Q: What does PBEsol give for hexagonal EuAlGe (space group P-6m2)?
A: The unit cell volume is 66.61 Å³ and the number of formula units Z is 1.

Q: What does r2SCAN+SOC give for tetragonal LaAu2Zn2 (space group I4/mmm)?
A: The unit cell volume is 207.3 Å³ and the number of formula units Z is 2.

Task: estimate the HSE06 result for SrSnN2 (space group I-42d).
Answer: unit cell volume 271.5 Å³, number of formula units Z 4 and volume per atom 16.97 Å³

Q: What does PBEsol give for monoclinic Mg3Tl2Ga3 (space group C2/m)?
A: The unit cell volume (16 atoms) is 338.9 Å³.

Q: What does r2SCAN+U give for rhombohedral KVF6 (space group R-3)?
A: The unit cell volume (hexagonal axes, Z = 3) is 334.1 Å³ and the volume per atom is 13.92 Å³.

Task: estimate the r2SCAN+D3(BJ)-ATM result for monoclinic Cu2Al2SeS3 (space group C2).
Answer: unit cell volume (16 atoms) 302.4 Å³

Task: estimate the PBE result for NbI5 (space group P-1).
Answer: unit cell volume 559.8 Å³ and number of formula units Z 2

Q: What does PBEsol give for monoclinic CdHgZn2Se4 (space group Pm)?
A: The unit cell volume is 202.3 Å³, the number of formula units Z is 1 and the volume per atom is 25.29 Å³.